Computed values

Co3Os–amorphous SiO2 interface by r2SCAN with HSE06 band edges (remark: a learned potential made the glass; doubtful) → hole barrier 4.96 eV